Calculated properties

PdTe₂Se₃ [Pm, #6] by SCAN (remark: doubtful: it includes the strain energy of another functional's geometry) -> enthalpy of mixing ΔH_mix from the P2/m end members PdTe₅ and PdSe₅ -47.97 meV per atom